DFT results

Task: estimate the r²SCAN+rVV10 result for Pb4MgS5 (#166).
Answer: ρ_calc 6.88 g/cm³, energy relative to competing phases 45 meV/atom and cohesive energy E_c 3.79 eV per atom

Q: What does r²SCAN with HSE06 band edges give for Sb on Sn's site in Ti3Sn7O20 (Cmmm) (site 4l at 0 0.5 0.1, in the growth that favours it most)?
A: The defect formation energy of the +1 charge state for E_F at the valence band edge is -3.00 eV and the defect formation energy of the -1 charge state for E_F at the valence band edge is 3.79 eV.

Q: What does r2SCAN give for BaRh2Si (Pmmn)?
A: The worst-axis ρ_0λ is 57.8 ×10⁻¹⁶ Ω m².

Q: What does r²SCAN+rVV10 give for KGaSe3 (P1)?
A: The m_h* (16° from b) is 1.2 m_0, the effective hole mass 27° away from the [10−1] direction is 2.3 m_0 and the hole effective mass at 13° from the normal to the ab plane is 5.7 m_0.

Q: What does r²SCAN+rVV10 give for TiGe2 (001)/FeP2 (001), lattice match 3?
A: The shortest interatomic distance across the interface is 2.36 Å and the interface dipole potential is -0.889 eV.

Q: What does r²SCAN with HSE06 band edges give for Ca vacancy in CaO2 (C2/c) (in equilibrium with the phases into which the crystal would decompose) (remark: further charges may be stable)?
A: The defect formation energy of the +1 charge state for E_F at the valence band edge is 1.62 eV, the defect formation energy of the 0 charge state for E_F at the valence band edge is 2.26 eV, the defect formation energy of the -1 charge state for E_F at the valence band edge is 3.44 eV and the defect formation energy of the -2 charge state for E_F at the valence band edge is 4.96 eV.

Task: estimate the r2SCAN result for Cs2Rb2RuO4 (#12).
Answer: V_zz at the Cs nucleus 15.7 ×10²¹ V/m², η_Q(Cs) 0.45, magnitude of the Cs quadrupole coupling constant 1.30 MHz, highest pure quadrupole resonance frequency of cesium 0.273 MHz, V_zz at the Rb nucleus 7.78 ×10²¹ V/m² and η_Q(Rb) 0.90

Q: What does HSE06 give for Ga2Al2As3Sb (#5) (biaxial ε_∥ = -1%, (001) plane)?
A: The volume per atom is 24.1 Å³/atom.

Q: What does r2SCAN give for TiCu3 (Pmmn)?
A: The B_0 is 159 GPa.

Q: What does r2SCAN give for Zn6InGa2 (#123)?
A: The worst-axis ρ_0λ is 9.71 ×10⁻¹⁶ Ω m².

Task: estimate the r2SCAN result for Ca2Pd2Pt2As3 (#119).
Answer: average Ca Bader charge 1.47 e, average Pd Bader charge -0.28 e, average Pt Bader charge -0.82 e and average As Bader charge -0.25 e

Task: estimate the r2SCAN result for ZnInGaS4 (#82).
Answer: wavenumber of the most intense Raman band 216 cm⁻¹, percentage contribution of the strongest mode to the total integrated Raman intensity 46, Raman efficiency (strongest line) 1000 ×10⁻⁹ per cm per sr, Raman scattering efficiency dS/dΩ summed over all modes 2200 ×10⁻⁹ per cm per sr and mean optical dielectric constant 5.44